Simulation summary

hexagonal Ba1 In5 Ni3 [P6/mmm, hexagonal] by r²SCAN -> shear modulus G 29 GPa, E-modulus 73 GPa
orthorhombic Hg1 O4 U1 [Cmmm, orthorhombic] by r²SCAN+rVV10 -> shear modulus G 25 GPa, E-modulus 69 GPa
ilmenite-type LiNbO3 by r²SCAN+rVV10 -> shear modulus G 44 GPa, E-modulus 114 GPa; vs experimental value: LiNbO3 (R3c): Young's modulus 170 GPa; LiNbO3 (trigonal, R3c): shear modulus 66.86 GPa (single crystal, 298 K, Hill average of single-crystal constants, adiabatic, ultrasonic pulse)